Computed values

We ran r²SCAN on Nb2NiSi2 [Immm] (remark: metallic, and in good metals electrons carry most of the heat) and found that its electronic thermal conductivity by Wiedemann Franz at 300 K is 29 W/(m K), its bulk over shear modulus is 1.58, its longitudinal sound speed is 7.50 km/s, its transverse sound speed is 4.39 km/s, its mean sound speed is 4.87 km/s, its Debye temperature is 599 K and its minimum lattice thermal conductivity is 1.5 W/(m K).
When the Ca7Ga3N2(110) surface [Cmmm] is calculated with GGA-PBEsol, the work function is 2.92 eV.
We ran GGA-PBEsol on AlB2GaN4 [Amm2] (-0.8% biaxial strain in the (001) plane) and found that its lowest optical phonon at the zone centre (negative if imaginary) is 194.9 cm⁻¹, its mean lattice thermal conductivity at 300 K is 88.31 W/(m K) and its mean lattice thermal conductivity at 300 K with a single isotope of each element is 94.63 W/(m K).
We ran r2SCAN+rVV10 on InLa5S4 [I4/m] and found that its plasma frequency is 2.96 eV, its rms Fermi velocity is 4.85 ×10⁵ m/s, its resistivity times mean free path is 28.3 ×10⁻¹⁶ Ω m², its lowest plasma frequency is 2.68 eV, its highest plasma frequency is 3.45 eV and its resistivity times mean free path along best axis is 21.4 ×10⁻¹⁶ Ω m².
We ran SevenNet-l3i5 (machine-learned potential) on BaGaPt [P63/mmc] and found that its energy of formation is -0.79 eV per atom.
When HfO4Sn [Cmmm] (at 5 GPa) is calculated with PET-MAD-S 1.6+D3(BJ) (machine-learned potential) (remark: without LO-TO splitting), the top optical phonon is 813 cm⁻¹.
When CdGeNa2Se4 [I-4] is calculated with GGA-PBEsol, the energy of formation is -0.67 eV per atom.
We ran r2SCAN+U+rVV10 on CdCl6CrK [P-31c] and found that its distance to the next valence band of its spin is 0.00 eV.
When the Co3Mn4(001) surface [I4/mmm] is calculated with r²SCAN, the surface energy is 1.85 J/m².
We ran r²SCAN on Ti2W5 [R-3m] and found that its states at the Fermi level is 0.77 per eV per atom.
When GaO4Ru [I41md] is calculated with r²SCAN, the bulk modulus is 228 GPa.
When the NbS4(010) surface [C2/c] (S-terminated, with 2 S beneath, from the bulk band edges) is calculated with HSE, the surface electron affinity is 3.32 eV.
We ran r2SCAN+rVV10 on Cu2Ga2Te3Se [C2] and found that its lattice thermal conductivity along a at 300 K by the Boltzmann equation in r2SCAN is 10.30 W/(m K), its lattice thermal conductivity along b at 300 K by the Boltzmann equation in r2SCAN is 9.77 W/(m K), its lattice thermal conductivity along c at 300 K by the Boltzmann equation in r2SCAN is 9.82 W/(m K), its free path beyond which half of the heat is carried at 300 K by the Boltzmann equation in r2SCAN is 154.5 nm, its mean lattice thermal conductivity with one isotope of each element at 300 K by the Boltzmann equation in r2SCAN is 10.17 W/(m K) and its share of the heat-carrying phonons' scattering that is by four-phonon collisions at 300 K by the Boltzmann equation in r2SCAN is 13.7 %.
When I7Nb3Te [P3m1] is calculated with r2SCAN+rVV10 and r2SCAN, the largest longitudinal e is 0.25 C/m², the largest longitudinal d is 8.3 pC/N, the largest shear d is 7.8 pC/N, the size of hydrostatic d is 6.7 pC/N, the largest longitudinal g is 121 mV m/N and the largest thickness coupling k2 is 2.9 %.
When Ta7Ru6B8 [P6/m] is calculated with r²SCAN, the field gradient Vzz (Ru) is 8.05 ×10²¹ V/m², the field gradient's asymmetry (Ru) is 0.92, the quadrupole coupling size (Ru) is 89.5 MHz and the highest NQR line (Ru) is 24.0 MHz.
When AuIr2La6Te3 [C2/m] is calculated with r2SCAN+rVV10, the volume is 30.8 Å³ per atom.
We ran r²SCAN on TaFeB [P-62m] and found that its mean linear thermal expansion (1000 K) is 7.2 ppm/K and its mean linear thermal expansion (1300 K) is 7.2 ppm/K.
We ran r2SCAN+U on murdochite-type Mg6MnO8 and found that its shear modulus is 114 GPa, its Young's modulus is 274 GPa, its Poisson ratio is 0.20, its density is 3.73 g/cm³, its hydrostatic bulk modulus is 152 GPa and its universal anisotropy index is 0.08.
We ran r2SCAN shifted to the HSE06 gap on LiBaScF6 [P-31c] and found that its refractive index at long wavelengths is 1.46, its electronic permittivity is 2.12, its refractive index at 589 nm is 1.46, its birefringence at long wavelengths is 0.005, its birefringence at 589 nm is 0.005 and its Abbe number is 87.
We ran HSE06+D3 on C7H5P [Pc] (-0.5% uniaxial strain along [010]) (remark: doubtful: the cell may not be fully relaxed) and found that its mean transverse strain is 0.349 %.
We ran r²SCAN on Ag4Zn2Al3 [C2/m] and found that its absorption of a small sphere in water (400 to 700 nm) is 9.3 μm²/μm³ and its absorption of a small sphere in water (700 to 1350 nm) is 3.3 μm²/μm³.
When NiO3Pt [R-3] (at 300 K) is calculated with r2SCAN+U, the lattice thermal conductivity is 26 W/(m K), the isotopically pure lattice thermal conductivity is 27 W/(m K), the lattice thermal conductivity in 100 nm grains is 12 W/(m K), the lattice thermal diffusivity is 9.1 mm²/s, the isochoric heat capacity is 2.89 MJ/(m³ K) and the heat capacity weighted anharmonic linewidth percent of frequency is 0.74.
When C16H12N2O8Zn [Fdd2] is calculated with r2SCAN+rVV10, the hole mass (along c) is 7.7 m_e.
We ran r²SCAN on Au4GeSr2Zn3 [P-4m2] and found that its states at the Fermi level per eV per atom of its element (Sr 4d) is 0.43, its states at the Fermi level per eV per atom of its element (Au 5d) is 0.056, its states at the Fermi level per eV per atom of its element (Zn 3d) is 0.005, its states at the Fermi level per eV per atom of its element (Ge 4s) is 0.034 and its states at the Fermi level per eV per atom of its element (Ge 4p) is 0.36.